According to HISS+SOC, trigonal CSi3 [P3m1, No. 156] has a volume of the unit cell of 174.6 Å³ and a number of atoms in the cell of 12.
At the LDA level, cubic Li2AuAs [Fm-3m, No. 225] shows a volume of the unit cell (16 atoms) of 223.3 Å³ and a volume per atom of 13.96 Å³.